Calculated properties

| compound | space group | case | method | E_AFM − EFM (RPA) [meV per magnetic atom] |
|---|---|---|---|---|
| MgNi4O8 | R-3m | u: 2.0 | the RPA on the spins' coupling (on r²SCAN+U's orbitals) | -6 |
| monoclinic Fe2Ti2O7 | C2/m, no. 12 | - | the RPA on the spins' coupling (on r²SCAN+U's orbitals) | -45 |